DFT results

Within rev-vdW-DF2, BaMnAs (space group P4/nmm) is found to have a unit cell volume (Z = 2) of 157.7 Å³.
Within HSE, Al3InAs3Sb (space group Cm) is found to have a unit cell volume of 410.7 Å³ and a number of atoms in the cell of 16.
Within PET-MAD-S 1.6+D3(BJ) (machine-learned potential), SrBaGe (space group F-43m) is found to have a unit cell volume (Z = 4) of 469.8 Å³.
Within GGA-PBEsol, Zn4Ag3Pt (space group P4/mmm) is found to have a unit cell volume of 118.9 Å³ and a number of formula units Z of 1.
ReVSi4 (space group Cmmm) was studied in r²SCAN, where its unit cell volume equals 152.0 Å³ and its number of atoms in the cell equals 12.
Au4CuRb7O2 (space group Immm) was studied in r²SCAN, where its unit cell volume equals 858.5 Å³ and its number of atoms in the cell equals 28.
CsBr2F (space group P-6m2) was studied in r²SCAN+rVV10, where its unit cell volume equals 154.2 Å³, its number of atoms in the cell equals 4 and its volume per atom equals 38.55 Å³.
Within PET-MAD-S 1.6+D3(BJ) (machine-learned potential), Kr (space group Im-3m) is found to have a unit cell volume (2 atoms) of 96.86 Å³.